First-principles data

BiOF (space group Ccc2) was studied in HSE06, where its net moment equals 0.00 μB per formula unit.
UCrO4 (space group Pbcn) was studied in r²SCAN+U, where its net magnetic moment equals 4.00 μB per formula unit.
Within r2SCAN, RuW2B2 (space group Immm) is found to have a net magnetic moment of 0.00 μB per formula unit.
Within PBE+U, Ni4TiSiO8 (space group F-43m) (remark: another spin order may be lower) is found to have a magnetic moment of 8.00 μB/formula unit.
Within PBE0, CsCl-type AlFe (remark: in its own antiferromagnetic order) is found to have a magnetic moment per formula unit of 0.00 μB.
Within r²SCAN+D3(BJ)-ATM, FrVTe2 (space group C2/c) is found to have a net magnetic moment of 2.0 μB/formula unit.
Within r2SCAN, BiLi3Br6 (space group P31m) is found to have a total magnetic moment of 0.00 μB/formula unit.
Bi2TlCa3Ba3F (space group Amm2) was studied in r²SCAN+rVV10, where its magnetic moment equals 0.00 μB per formula unit.